Simulation summary

6H-SiC(0001)–FeCo2Si interface by r²SCAN → interface energy 3.42 J/m²
orthorhombic TlAgTe(101) on cubic PbSe(100) by r2SCAN+rVV10 with HSE06 band edges → valence offset (film less substrate) 0.03 eV
Tl2ZrI8 (space group C2/m) by r2SCAN+rVV10 → field gradient Vzz (Tl) -17.7 ×10²¹ V/m², field gradient's asymmetry (Tl) 0.20, field gradient Vzz (Zr) -1.41 ×10²¹ V/m², field gradient's asymmetry (Zr) 0.41, quadrupole coupling size (Zr) 5.99 MHz, highest NQR line (Zr) 1.74 MHz
MgSc2SnO6 (space group R3), electrons in the conduction band by HSE06 + SOC → Seebeck coefficient at 600 K (doping 1e+18 per cm³) -502 μV/K, Seebeck coefficient at 600 K (doping 1e+19 per cm³) -307 μV/K, Seebeck coefficient at 600 K (doping 1e+20 per cm³) -132 μV/K
SrNiGa4 (space group Cmcm) by r²SCAN → states at the Fermi level 0.32 per eV per atom
BaAg2ZrS4 (space group I222), valence-band holes by r2SCAN + SOC → highest power factor over relaxation time (300 K) 2.7 ×10¹⁰ W/(m K² s), highest power factor over relaxation time (600 K) 7.4 ×10¹⁰ W/(m K² s), highest power factor over relaxation time (900 K) 13 ×10¹⁰ W/(m K² s)
Cu2Sb2Se5 (space group C2/m) by r2SCAN+rVV10 → elastic constant (C11) 28.8 GPa, elastic constant (C12) 20.8 GPa, elastic constant (C13) 23.8 GPa, elastic constant (C22) 72.7 GPa, elastic constant (C23) 43.9 GPa, elastic constant (C33) 81.0 GPa
α-MnMoO4-type CrVO4, at 3 GPa by EV93 → largest spin moment on one atom 2.716 μB; vs lab value: CrVO4 (Cmcm) at ambient pressure: ordered moment = 2.1 μB (for Cr, 4.2 K)
Ti3Ta3Pt2 (space group R32) by r²SCAN → volume 16.4 Å³/atom
K2SnAs2S6 (space group P-3) by r2SCAN+rVV10 → nearest neighbours (As–S) 2.26 Å, nearest neighbours (Sn–S) 2.57 Å, nearest neighbours (K–S) 3.22 Å
Mg2(BO3)F (space group Pnma), F-on-O antisite (F_{O}), site 4c at 0.03 0.25 0.86, in the growth that favours it most by r2SCAN with HSE06 band edges → formation energy with Fermi level at valence band top (charge +1) -2.60 eV, formation energy with Fermi level at valence band top (charge 0) 2.48 eV, formation energy with Fermi level at valence band top (charge -1) 6.91 eV
BaSrMgSe3 (space group Pnma) by HSE → theoretical band gap 2.90 eV
Pm-3m Cu3Au(100) on Fd-3m Si(100) by r2SCAN+rVV10 with HSE06 band edges (remark: this method failed a lab check: a barrier's change between two metals on one substrate) → electron barrier 0.49 eV, hole barrier 0.62 eV
Ca2ScTaO6 (space group P21/c) by r²SCAN → electrons per atom (filled shells, Sc 3d) 1.2, band centre from the valence band top (filled shells, Sc 3d) -2.27 eV, electrons per atom (filled shells, Ta 5d) 2.4, band centre from the valence band top (filled shells, Ta 5d) -3.24 eV, electrons per atom (filled shells, O 2p) 5.1, band centre from the valence band top (filled shells, O 2p) -1.66 eV
Hf4WZn3 (space group P4/mmm) by r²SCAN → states at Fermi level with spin-orbit coupling 0.46 per eV per atom, cohesive energy with spin-orbit coupling 4.69 eV/atom
ScTiSb (space group P4/nmm) by r²SCAN → states at the Fermi level 0.73 per eV per atom